Formula  Space group  Theory  Unit cell volume [Å³]  Number of formula units Z
LaSiBO5 stillwellite  No. 144  DFT (r2SCAN)  277.0  3